AlCa$_2$InS$_5$ (Cmc2$_1$), CB electrons by HSE06+SOC => maximum PF/τ at 300 K 12 ×10¹⁰ W/(m K² s), maximum PF/τ at 600 K 26 ×10¹⁰ W/(m K² s), maximum PF/τ at 900 K 40 ×10¹⁰ W/(m K² s)
AuPd$_5$Sr$_8$ (I$\bar{4}$), silver on the palladium site (site 1 of 2), 10% Ag doping by DFT (r2SCAN) => lattice constant a 9.485 angstrom, unit-cell parameter c 9.407 angstrom, doped-site bond distance d$_{avg}$, averaged over the 8 nearest neighbours 3.342 angstrom, ΔV/V (per-atom volumes) 1.443 %
tetragonal CsN$_3$(100) on top of cubic Si(111) by r2SCAN+rVV10 with HSE06 band edges => valence band offset (CsN$_3$ relative to Si) -4.21 eV, conduction band offset (CsN$_3$ relative to Si) 0.0815 eV
Ir$_3$Mg$_2$Si (Cmmm) by DFT (r2SCAN) => C$_{44}$ 129 GPa, C$_{55}$ 109 GPa, C$_{66}$ 93.1 GPa
Sc2Ti2Ge2C (I4/mmm) by DFT (r2SCAN) => D(E$_F$) 0.52 per eV per atom
BaO$_{11}$V$_6$ (Cmcm) by r2SCAN+U => EFG tensor eigenvalue V$_{zz}$ for Ba -7.07 ×10²¹ V/m², asymmetry parameter η of the Ba EFG tensor 0.28, absolute value of the nuclear quadrupole coupling constant of barium 40.4 MHz, position of the highest-frequency peak in the barium NQR spectrum 20.4 MHz
Ba$_2$HfMnO$_6$ (Fm$\bar{3}$m), temperature: 600 K by r2SCAN+U => frequency at 50% cumulative lattice thermal conductivity for 100 nm grains 90 1/cm, frequency at 90% cumulative lattice thermal conductivity for 100 nm grains 329 1/cm
TlBi2Cl7 (P-1) by r2SCAN+rVV10 => Tl rms displacement from equilibrium along a, ⟨u_a²⟩^(1/2), at 298 K 0.255 angstrom, root mean square displacement (RMSD) of Tl along the crystallographic b axis at 298 K 0.217 angstrom, rms vibrational amplitude of thallium in the c direction at 298 K 0.225 angstrom, Bi rms displacement from equilibrium along a, ⟨u_a²⟩^(1/2), at 298 K 0.147 angstrom, root mean square displacement (RMSD) of Bi along the crystallographic b axis at 298 K 0.144 angstrom, rms vibrational amplitude of bismuth in the c direction at 298 K 0.135 angstrom
Ge$_2$Se$_3$ (P$\bar{3}$1m) by HSE06 with spin-orbit coupling => HSE06+SOC band gap 1.25 eV, signed inversion gap at the HSE06 level (positive if normal, negative if inverted) 1.25 eV, topological energy gap from the HSE06 hybrid functional 0.00 eV
ClInS$_4$Sb$_2$ (C2/m) by r2SCAN+SOC => thermopower S (undoped, T = 900 K) -596 μV/K
Al$_2$CaSeTe$_3$ (P1) by DFT (r2SCAN) => volume per atom 32.8 Å³ per atom
Hf$_3$Si (Pm$\bar{3}$n) by DFT (r2SCAN) => interband imaginary permittivity ε″ at 3 eV 13, interband imaginary permittivity ε″ at 5 eV 8.7
NaPuO(AsO₄) (C2/c) by DFT (r2SCAN) => effective mass of electrons 5.10 m₀
BrI$_3$In$_4$O$_4$ (Cm) by HSE06+D3(BJ) => theoretical E$_g$^dir 1.979 eV, direction-averaged hole mass m$_h$ (harmonic mean) 0.615 m₀
Cr$_2$Pd$_3$Pt$_5$ (Pm) by vdW-DF2 (remark: not the ground state; doubtful: it includes the strain energy of another functional's geometry) => E$_{form}$ -0.03 eV per atom
KRbSe$_4$Te (Cm) by r2SCAN+rVV10 => EFG tensor eigenvalue V$_{zz}$ for Rb -2.55 ×10²¹ V/m², asymmetry parameter η of the Rb EFG tensor 0.54, absolute value of the nuclear quadrupole coupling constant of rubidium 8.22 MHz, position of the highest-frequency peak in the rubidium NQR spectrum 4.30 MHz, EFG tensor eigenvalue V$_{zz}$ for K -0.90 ×10²¹ V/m², asymmetry parameter η of the K EFG tensor 0.48
MgCu15Zn4 (P4/mmm) by DFT (r2SCAN) => real part ε$_1$ of the complex permittivity for 633 nm light -13, ε$_2$ at 633 nm 3.8
Ca$_2$Ni$_3$PtSi$_4$ (P$\bar{4}$m2) by DFT (r2SCAN) => modulus of rigidity 57.0 GPa, Young's modulus of elasticity 148 GPa, Poisson coefficient 0.30, crystallographic density D$_x$ 6.07 g cm⁻³, inverse volume compressibility 124 GPa, universal elastic anisotropy index 0.83
MgPd5Bi (P4/mmm) by DFT (r2SCAN) (remark: metallic, and in good metals electrons carry most of the heat) => B/G 2.95, v$_l$ 4.24 km s⁻¹, transverse sound velocity 2.05 km s⁻¹, average sound velocity 2.31 km s⁻¹, Debye temperature 265 K, theoretical minimum κ$_L$ 0.69 W m-1 K-1
CuInMgTe$_3$ (Cm), nitrogen on the tellurium site, under growth conditions most conducive to the defect, on the 2a site at (0.84, 0, 0.6) by r2SCAN+rVV10 with HSE06 band edges => defect formation energy with E$_F$ halfway between the VBM and CBM 2.01 eV
Ba2Ca2BiSbN (I4mm) by r2SCAN+rVV10 => R at λ = 450 nm 28 %, R at λ = 550 nm 25 %, R at λ = 633 nm 18 %, R at λ = 650 nm 17 %
Mg2HgTe3 (Cc) by DFT (r2SCAN) => phonon mean free path at which the normalized cumulative κ$_L$ reaches 0.5 (BTE with r2SCAN, T = 300 K) 116.4 nm, average lattice thermal conductivity κ$_L$ at 300 K without isotope scattering (Boltzmann transport equation, r2SCAN) 1.37 W m-1 K-1, τ$_{4ph}$⁻¹/τ$_{tot}$⁻¹ for heat-carrying modes (r2SCAN-BTE, T = 300 K) 21.9 %
RhSiSr (P4/nmm) by r2SCAN+rVV10 => E$_{form}$ -0.83 eV per atom
BaF$_4$Ni (Cmc2$_1$) by r2SCAN+U => EFG tensor eigenvalue V$_{zz}$ for Ba 13.2 ×10²¹ V/m², asymmetry parameter η of the Ba EFG tensor 0.28, absolute value of the nuclear quadrupole coupling constant of barium 75.5 MHz, position of the highest-frequency peak in the barium NQR spectrum 38.2 MHz, EFG tensor eigenvalue V$_{zz}$ for Ni 4.09 ×10²¹ V/m², asymmetry parameter η of the Ni EFG tensor 0.30